Simulation summary

[r2SCAN shifted to the HSE06 gap] monoclinic Bi1 Ir2 Sb1 Ti2 (Pm, No. 6): refractive index n at 43° from [100] (λ = 589 nm) = 4.93, refractive index along the b axis at 589 nm = 4.95, index of refraction at 589 nm for light polarized 23° from the c-axis = 4.95